Calculated properties

formula, symmetry, system, method, remark, result
GaInO6Zn3, R3m, In vacancy, HSE, further charges may be stable, E_c − ε(+/2+) 2.62 eV; E_c − ε(0/+) 2.16 eV; ε(2-/0) − E_v 1.42 eV; E_c − ε(2-/0) 1.38 eV
Hg2O6SeZn, P-1, -, r²SCAN, -, energy above hull (E_hull) 0.0 meV per atom; cohesion energy 3.01 eV/atom; density 7.49 g cm⁻³; SOC-corrected formation energy -0.814 eV/atom
sylvanite AgAuTe4, -, -, r2SCAN+rVV10, -, 4d-projected electron count per Ag site in the occupied bands 9.8; Ag 4d-band center vs. E_F (occupied states) -4.41 eV; 5d-projected electron count per Au site in the occupied bands 9.5; Au 5d-band center vs. E_F (occupied states) -5.08 eV; 5s-projected electron count per Te site in the occupied bands 1.9; Te 5s-band center vs. E_F (occupied states) -11.60 eV
double perovskite Ca2CoO6Te, -, -, r2SCAN+U, -, energy above hull (E_hull) 0.0 meV per atom; density 5.11 g cm⁻³; SOC-corrected formation energy -2.248 eV/atom